First-principles data

Formula	Space group	Method	Remark	Result
melilite-type Ba₂CdGe₂O₇	-	DFT-PBEsol	-	unit cell volume (Z = 2) 413.5 Å³
monoclinic Ca₂RhPdZn	No. 8	DFT-PBEsol	-	unit cell volume (Z = 2) 201.1 Å³; volume per atom 20.11 Å³
monoclinic SrSe₁₅O₃₁	No. 6	r2SCAN+rVV10	-	unit cell volume (47 atoms) 670.2 Å³
monoclinic AlGaNb₂O₈	No. 8	DFT-PBEsol	-	cell volume V 290.5 Å³; number of atoms in the cell 24
Cs4MoRe2O12	I-42d	DFT (r2SCAN)	-	conventional cell volume (Z = 4) 1828 Å³
pyrochlore Mn₂In₂O₇	-	r2SCAN+U	-	cell volume V 922.2 Å³; number of formula units Z 8
tetragonal Zn₃Al	No. 123	r2SCAN+D3(BJ)	-	volume of the unit cell (Z = 1) 57.96 Å³
tetragonal CrRhGeO₆	No. 102	r2SCAN+U	-	unit cell volume 176.0 Å³; number of formula units Z 2; volume per atom 9.780 Å³
RuO4	C2/c	rev-vdW-DF2	-	unit cell volume (Z = 4) 306.0 Å³
orthorhombic YCrO₃	No. 62	DFT (r2SCAN)	not the ground state	volume of the unit cell (Z = 4) 219.8 Å³
monoclinic Cs₂Bi₄S₇	No. 12	DFT (r2SCAN)	-	unit cell volume 790.4 Å³; number of formula units Z 2; volume per atom 30.40 Å³
tetragonal LaZr₂Ir₂	No. 139	DFT (r2SCAN)	-	volume of the conventional unit cell 228.6 Å³; number of atoms in the cell 10; volume per atom 22.86 Å³